formula  space group  system  theory  remark  highest Γ-point phonon frequency [cm⁻¹]
GeSi9C2  #25  uniaxially strained by +2.4% along [100]  r2SCAN  without LO-TO splitting  619
Mg30MnFeO32  #47  -  r2SCAN+U  without LO-TO splitting  633